First-principles data

Crystal; Symmetry; System; Functional; Result
Ca3Hf2N4; P-3m1, no. 164; -; DFT (r2SCAN); "plasma energy (minimum over polarisation directions) 1.22 eV; intermediate principal plasma energy normalized to the largest 1; solar absorptance αs (flat surface) 64 %; visible light transmission (VLT) at 10 nm film thickness 82 %; negative of the ratio of the real to the imaginary part of the permittivity at 633 nm 0.00; optical reflectance for 633 nm light 10 %"
TeSe; P1, no. 1; I(Se) defect, 1a site, fractional coordinates 0.5, 0.23, 0.68, growth limit where the defect forms most readily; r2SCAN+rVV10 with HSE06 band edges; ΔHf (EF = E_VBM + Eg/2) 1.54 eV
Al3Ge2Sb3; R3m, no. 160; -; DFT (r2SCAN); theoretical band-gap energy 0.07 eV
ScAu2AgGa2; P-3m1, no. 164; in the unit cell of YAu2AgGa2; TM; average DOS within approximately ±0.2 eV of the Fermi level 0.493 states/eV per atom